We ran r2SCAN+rVV10 with HSE06 band edges on I4/mcm BaTe2(100) with a Fddd TiSi2(111) overlayer (remark: this method failed a lab check: a barrier's change between two metals on one substrate) and found that its barrier height ΦBn is 0.951 eV and its barrier height ΦBp is 0.129 eV.